Computed values

PBEsol run on Nb2Ru (P4/mmm) finished: near-Fermi-level density of states (DOS, window half-width ≈ 0.4 eV) = 0.955 states/eV per atom, highest Γ-point phonon frequency of the simulation cell = 270.0 cm-1
r²SCAN run on Ti4Ni4Si7 (I4/mmm) finished: shortest Ni–Si distance = 2.31 Å, NN Si–Si separation = 2.34 Å, shortest Ti–Si distance = 2.57 Å
r²SCAN run on tetragonal LaZnSbO (P4/nmm) finished: m_e* (∥ ab) = 0.13 m₀, electron effective mass m_e* along the c direction = 2.1 m₀
r²SCAN run on olivine-type LiMgAsO4 finished: density of states effective mass for electrons = 0.51 m₀, electron effective density of states (Nc) at 300 K = 9.1e+18 per cm³, energy separation to the next conduction band = 1.08 eV, hole mass = 3.2 m₀, valence-band density-of-states effective mass = 3.3 m₀, hole effective density of states (Nv) at 300 K = 1.5e+20 per cm³